{"formula": "BiISr2", "sg": "R-3m, no. 166", "xc": "PET-OMat-S (machine-learned potential)", "elastic constant C44 [GPa]": 9.51, "Hill-averaged Poisson ratio": 0.261, "aggregate compressional wave velocity VP [km/s]": 2.600, "polycrystalline transverse sound velocity [km/s]": 1.479, "elastic Debye temperature θD [K]": 140.6}
{"formula": "Mn4NiAuN2", "sg": "P-6m2", "xc": "DFT-r2SCAN", "remark": "doubtful", "elastic constant C44 [GPa]": 93.65, "Hill-averaged Poisson ratio": 0.199, "aggregate compressional wave velocity VP [km/s]": 5.308, "polycrystalline transverse sound velocity [km/s]": 3.253, "elastic Debye temperature θD [K]": 475.3}
{"formula": "ordered SnS0.75Se0.25", "sg": "P4/mmm, no. 123", "xc": "DFT-PBEsol", "elastic constant C44 [GPa]": 18.64, "Hill-averaged Poisson ratio": 0.270, "aggregate compressional wave velocity VP [km/s]": 4.325, "polycrystalline transverse sound velocity [km/s]": 2.428, "elastic Debye temperature θD [K]": 277.8}
{"formula": "Ac2AlCrO6", "sg": "P4/mmm, no. 123", "xc": "CHGNet 0.3.0 (machine-learned potential)", "remark": "not the ground state", "elastic constant C44 [GPa]": 76.69, "Hill-averaged Poisson ratio": 0.321, "aggregate compressional wave velocity VP [km/s]": 5.650, "polycrystalline transverse sound velocity [km/s]": 2.900, "elastic Debye temperature θD [K]": 420.0}